Simulation summary

## orthorhombic CoGeV in Pnma
OFR2 results
calculated band gap Eg: 0.00 eV

## tetragonal Ga2K2Sn in I4/mmm
DFT (r2SCAN) results
atomic volume: 31.6 Å³ per atom

## orthorhombic Ag4Au4Ca3 in Immm
DFT (r2SCAN) results
Ag 4d electron count per atom (filled states): 9.9
occupied Ag 4d band center relative to the Fermi level: -4.76 eV
Au 5d electron count per atom (filled states): 9.8
occupied Au 5d band center relative to the Fermi level: -4.57 eV

## triclinic C4Ca2FeMgO12 in P-1, 300 K
r2SCAN+U results
50% quantile of the κL-weighted phonon frequency distribution: 76 1/cm
90% quantile of the κL-weighted phonon frequency distribution: 194 1/cm

## monoclinic AsAuO4 in Cc
r2SCAN+rVV10 results
first-neighbor distance r(As–O): 1.68 Å
first-neighbor distance r(Au–O): 1.99 Å

## tetragonal BaPRu in P4/nmm, (101) slab, film thickness 11.2 Å
optB88-vdW results
remark: doubtful: it includes the strain energy of another functional's geometry
surface formation energy: 0.98 J/m2

## trigonal Mg2Sc2Se5 in P-3m1
r2SCAN+rVV10 results
density ρ: 4.27 g/cc
formation energy ΔEcp relative to the most competing phases: 152 meV per atom
atomisation energy per atom: 4.44 eV/atom

## orthorhombic GeRuS in Pmn21
DFT (r2SCAN) results
position of the strongest Raman peak: 393 1/cm
percentage contribution of the strongest mode to the total integrated Raman intensity: 26
Raman efficiency dS/dΩ of the most intense line: 14000 ×10⁻⁹ per cm per sr
Raman efficiency (total): 55000 ×10⁻⁹ per cm per sr
average high-frequency dielectric constant ε∞: 18.31

## monoclinic PRuSe in P21/c, Sb_Se, in the growth limit that most favours this defect
r2SCAN with HSE06 band edges results
remark: further charges may be stable
E_f(q = -1, EF = E_VBM): 1.48 eV

## tetragonal BrIKRb in P4/mmm, (110) slab, film thickness 10.4 Å
DFT (PBEsol) results
VBM depth below vacuum: 5.76 eV

## tetragonal Rh4Si4Sr in P42/nmc
DFT (r2SCAN) results
unscreened Drude ħω_p: 3.54 eV
minimum principal-axis bare plasma energy ħω_p,min: 3.30 eV
energy of the lowest plasmon mode: 17.72 eV
solar absorptance αs (opaque): 44 %
luminous transmittance of a 10 nm thick film: 30 %
spectral extent of optical hyperbolicity: 0.00 eV

## CuZnRhO4 in Imma
DFT (r2SCAN) results
incompressibility: 188 GPa